According to r²SCAN+rVV10, the Pm-3m TmIn3(110)/C2/m As2Te3(001) interface has a smallest cross-interface atomic separation of 2.70 angstrom and an interface dipole of -0.782 eV.
According to r²SCAN+rVV10, the Fm-3m NiO(100)/P4/nmm BaHfN2(001) interface has an interface separation energy of 1.21 J/m2, a smallest cross-interface atomic separation of 2.16 angstrom and an interface dipole of 2.53 eV.
At the r2SCAN level, SrTaO2N (Cc) shows a formation energy from the elements of -2.68 eV per atom.
Experiment gives TlMnCl3 (phase not stated) an ordered moment of 4.7 μB (for Mn, 77 K). According to rVV10, cubic perovskite TlMnCl3 has a Mn spin magnetic moment ms of 4.20 μ_B.
At the r²SCAN with HSE06 band edges level, interstitial S in Mg2HgS3 (Fdd2) (remark: further charges may be stable) shows a ZPL energy for electron capture by the +2 charge state of 1.87 eV and a classical barrier for nonradiative electron capture in the +2 charge state of 0.00 eV.
According to r²SCAN on a learned potential's paths, V migration by the vacancy mechanism in V6Ga5 (P63/mmc) (path: the easiest that leads in all three directions) has an Em (3D) of 1.62 eV.
According to HSE06, a randomly mixed alloy of AgGa(S0.104Se0.896)2 (I-42d) has a theoretical band gap of 1.47 eV.
According to r2SCAN, NiRh5Pt6 (Immm) has a Ni-projected spin moment magnitude from a calculation with spin-orbit coupling of 1.03 μ_B, a Pt-projected spin moment magnitude from a calculation with spin-orbit coupling of 0.26 μ_B and a total spin moment M_spin with spin–orbit coupling (SOC) of 4.89 μB per formula unit.
At the r2SCAN level, Ba4Ce3O10 (I4/mmm) shows a dNN(Ce–O) of 2.22 angstrom and a dNN(Ba–O) of 2.52 angstrom.
At the r2SCAN level, quartz-type BPO4 (300 K) shows a lattice thermal conductivity along the a axis within a single 100 nm grain of 7.2 W m-1 K-1, an intragrain lattice thermal conductivity along b for a grain size of 100 nm of 7.2 W m-1 K-1 and a grain-interior phonon thermal conductivity parallel to c at 100 nm grain size of 14 W m-1 K-1.
According to r2SCAN, CsGaMo2O8 (P-3m1) has an energy above the convex hull of 0.0 meV atom⁻¹, a cohesive energy per atom of 5.31 eV per atom and a crystallographic density Dx of 3.88 g/cc.
According to HSE06, Cs2WOCl5 (I4mm) has a theoretical band gap of 0.00 eV.
At the PBEsol level, CsHgInI6 (P312) shows a frequency of the lowest Γ-point optical mode (negative values denote imaginary frequencies) of 19.49 1/cm, a ⟨ε∞⟩ of 4.249 and a long-wavelength index of refraction (isotropic average) of 2.061.
According to r²SCAN+rVV10, monoclinic TaS3 (P21/m) (at 300 K) has a third- to second-order force ratio F3/F2 in percent at classical thermal displacements of 14, a four-phonon share of heat-carrying phonon scattering in per cent of 5 and a percentage of lattice thermal conductivity from wave-like tunnelling of 2.
According to r²SCAN+rVV10, MgGaAlTe2Se2 (C2) (300 K) has a lattice component of thermal conductivity (κl) of 5.6 W m-1 K-1, a κ_lat without phonon-isotope scattering of 5.7 W m-1 K-1, a lattice thermal conductivity at a grain size of 100 nm of 3.0 W m-1 K-1, a thermal diffusivity α (lattice only) of 4.1 mm²/s, a CV per unit volume of 1.35 MJ/(m³ K) and a heat-capacity-weighted anharmonic phonon linewidth as a percentage of frequency of 0.84.
At the HSE06 + SOC level, Sb3SeS3 (P-1) shows an intrinsic σ/τ along the most conductive axis at 300 K of 400 ×10¹⁸ per Ω m s, an intrinsic σ/τ along the most conductive axis at 600 K of 400 ×10¹⁸ per Ω m s, an intrinsic σ/τ along the most conductive axis at 900 K of 400 ×10¹⁸ per Ω m s, a relaxation-time-normalized conductivity at 300 K (undoped, second-highest principal value) of 25 ×10¹⁸ per Ω m s, a relaxation-time-normalized conductivity at 600 K (undoped, second-highest principal value) of 25 ×10¹⁸ per Ω m s and a relaxation-time-normalized conductivity at 900 K (undoped, second-highest principal value) of 25 ×10¹⁸ per Ω m s.